Simulation summary

crystal; space group; system; theory; remark; result
Mg2TeS; I-42d; holes; r2SCAN + SOC; -; "Seebeck coefficient at 600 K (doping 1e+18 per cm³) 770 μV/K; Seebeck coefficient at 600 K (doping 1e+19 per cm³) 572 μV/K; Seebeck coefficient at 600 K (doping 1e+20 per cm³) 375 μV/K; Seebeck coefficient at 600 K (doping 1e+21 per cm³) 188 μV/K"
Te2As2S; R-3m; at p = 2 GPa; GW (G₀W₀@HSE06); -; calculated smallest direct gap 0.710 eV
KGdTe2; R-3m; -; r2SCAN+rVV10; -; mean spins with what they induce (Gd) 7 μB
Cu2CdSiTe2S2; C2; -; r2SCAN meta-GGA; -; "electron Frohlich coupling 0.246; electron polaron binding 6.6 meV; electron polaron mass 0.16 m_e; hole Frohlich coupling 0.445; hole polaron binding 12 meV; hole polaron mass 0.38 m_e"
Y6RhSe3S2; C2/m; -; r2SCAN meta-GGA; -; elastic constant (C46) -8.8 GPa
SrP2; P2_1/m; -; r2SCAN meta-GGA; -; "electrons per atom (filled shells, P 3p) 3.9; band centre from the Fermi level (filled shells, P 3p) -3.47 eV"
RbAcCoO4; P21/m; -; r2SCAN+U; -; "energy above hull 91 meV/atom; density 5.41 g/cm³; formation energy with spin-orbit coupling -2.100 eV/atom"
amorphous N6Si94 (density 2.399 g/cm³); -; -; r2SCAN+rVV10; "a learned potential made the glass; this method failed its lab check; its conductivities tend to be low"; "Allen-Feldman thermal conductivity (100 K) 0.460 W/(m K); Allen-Feldman thermal conductivity (150 K) 0.611 W/(m K); Allen-Feldman thermal conductivity (200 K) 0.697 W/(m K); Allen-Feldman thermal conductivity (250 K) 0.748 W/(m K); Allen-Feldman thermal conductivity (400 K) 0.815 W/(m K); Allen-Feldman thermal conductivity (500 K) 0.832 W/(m K)"
Mo2PtC; P-3m1; -; r2SCAN meta-GGA; -; volume 12.9 Å³/atom
Ho13Cr5Sb6O42; P-1; -; r2SCAN+U; 4f levels left out; calculated band gap 2.57 eV
AgAuGa4; P4/mmm; -; r2SCAN meta-GGA; -; "mean Bader basin volume (Ag) 20.9 Å³; mean Bader basin volume (Au) 24.4 Å³; mean Bader basin volume (Ga) 17.3 Å³"
ZrCu2Zn; Fm-3m; (110) surface; r2SCAN meta-GGA; -; work function 4.00 eV